First-principles data

Calculations on FePt$_6$Au (P4/mmm) with DFT-r2SCAN yield a volume of the unit cell of 121.8 Å³ and a number of atoms in the cell of 8.

Calculations on Li5CrFe4O10 (R-3m) with PBE+U yield a conventional cell volume (hexagonal axes) of 561.6 Å³, a number of atoms in the cell of 60 and a volume per atom of 9.360 Å³.

Calculations on HfTe (P4/nmm) with BEEF-vdW yield a volume of the unit cell of 104.0 Å³ and a number of atoms in the cell of 4.

Calculations on VRh (Pm-3m) with DFT-HSE06 yield a conventional cell volume of 28.28 Å³ and a number of atoms in the cell of 2.

Calculations on NbS$_2$ (P$\bar{3}$m1) with PBE+D3(BJ) yield a unit cell volume (3 atoms) of 54.51 Å³ and a volume per atom of 18.17 Å³.

With DFT-r2SCAN, we obtain for SrMgZn$_2$(NH$_2$)$_3$F$_5$ (P1) a volume of the unit cell of 228.2 Å³ and a number of atoms in the cell of 18.

With DFT-PBEsol, we obtain for PbHg$_4$S$_5$ (Imm2) a volume of the conventional unit cell of 538.9 Å³ and a number of atoms in the cell of 20.

Calculations on PbSrZr$_2$O$_6$ (Amm2) with DFT-PBE yield a unit cell volume (Z = 2) of 296.3 Å³.